DFT results

1. B1 RbI: optB88-vdW calculated energy band gap 3.79 eV; vs measured: band gap = 6.1 eV (rocksalt)